Simulation summary

[rev-vdW-DF2] 1T-titanium(IV) telluride: conventional cell volume (Z = 1) = 79.62 Å³
[r²SCAN+U] Li5Ni7O12 [C2, monoclinic]: unit cell volume (Z = 2) = 406.1 Å³
[HSE06] PtSnTe [Pca2_1, orthorhombic]: unit cell volume = 275.5 Å³, number of atoms in the cell = 12, volume per atom = 22.96 Å³
[MACE-MPA-0 (machine-learned potential)] iron orthoniobate [Cmmm, orthorhombic] (remark: not the ground state): volume of the unit cell (Z = 2) = 138.5 Å³
[PBE+D3(BJ)] VPtS2Se2 [P-3m1, trigonal]: cell volume V (6 atoms) = 111.4 Å³, volume per atom = 18.57 Å³
[r²SCAN] SrScZrN3 [Pmmn, orthorhombic]: conventional cell volume = 176.2 Å³, number of atoms in the cell = 12, volume per atom = 14.68 Å³
[SevenNet-0+D3(BJ) (machine-learned potential)] Cd2SiS4 [I-42m, tetragonal]: cell volume = 334.2 Å³, number of formula units Z = 2
[PBE+U] Rb3NiCrO4 [Cmcm, orthorhombic]: unit cell volume (36 atoms) = 712.1 Å³, volume per atom = 19.78 Å³
[rev-vdW-DF2] Ge2O3 [R-3, rhombohedral]: unit-cell volume (hexagonal axes) = 410.3 Å³, number of atoms in the cell = 30
[PW91] SrHgPI [Pmm2, orthorhombic]: unit cell volume (4 atoms) = 138.1 Å³
[r²SCAN] rock-salt InSe [Fm-3m]: volume of the conventional unit cell (8 atoms) = 201.5 Å³
[PBEsol] CaZn2Sn [Fm-3m, cubic]: unit cell volume (Z = 4) = 328.3 Å³
[PBEsol] BaAg2Si [R3m, rhombohedral]: volume of the conventional unit cell (hexagonal axes) = 298.4 Å³, number of formula units Z = 3, volume per atom = 24.87 Å³
[HSE06] KCaAs [P4/nmm, tetragonal]: unit cell volume = 201.8 Å³, number of formula units Z = 2
[TPSS] AlB2-type zirconium boride: volume of the conventional unit cell = 30.61 Å³, number of formula units Z = 1
[r²SCAN] LaHgPb [P6_3mc, hexagonal]: unit-cell volume (6 atoms) = 175.0 Å³